Calculations on monoclinic As2STe2 (Cm) with r2SCAN+D3(BJ) yield a unit-cell volume (20 atoms) of 538.1 Å³. Calculations on HfZrO4 (P-4m2) with HSE06 hybrid DFT yield a unit-cell volume of 66.66 Å³, a number of atoms in the cell of 6 and a volume per atom of 11.11 Å³. Calculations on trigonal CuZn2O3 (P3m1) with vdW-DF-C09 yield a unit-cell volume (Z = 1) of 69.85 Å³. Calculations on PbSnS2 (R-3m) with DFT (PBE) yield a unit-cell volume (hexagonal axes) of 312.7 Å³, a number of formula units Z of 3 and a volume per atom of 26.06 Å³. Calculations on InGaAl3P5 (Imm2) with TM yield a unit-cell volume of 422.8 Å³, a number of formula units Z of 2 and a volume per atom of 21.14 Å³. With MACE-MPA-0 (machine-learned potential), we obtain for rhombohedral MgHgO2 (R-3m) a unit-cell volume (hexagonal axes, 12 atoms) of 168.2 Å³ and a volume per atom of 14.01 Å³. Calculations on Ba2TiO4 (Ama2) with r2SCAN meta-GGA yield a unit-cell volume (28 atoms) of 517.4 Å³ and a volume per atom of 18.48 Å³. Calculations on orthorhombic BAl2InN3P (Amm2) with DFT (PBEsol) yield a unit-cell volume of 195.7 Å³, a number of atoms in the cell of 16 and a volume per atom of 12.23 Å³. Calculations on orthorhombic TaNbW6 (Cmmm) with PET-OMAD-S (machine-learned potential) yield a unit-cell volume of 772.4 Å³ and a number of formula units Z of 6. Calculations on orthorhombic CaSnPbTe3 (Imm2) with HSE06 hybrid DFT yield a unit-cell volume of 399.8 Å³ and a number of atoms in the cell of 12. Calculations on Ba2HfPbO6 (P4/mmm) with DFT-LDA yield a unit-cell volume (Z = 1) of 147.6 Å³. Calculations on hexagonal CsLuS2 (P63/mmc) with r2SCAN+rVV10 yield a unit-cell volume of 217.9 Å³, a number of atoms in the cell of 8 and a volume per atom of 27.24 Å³.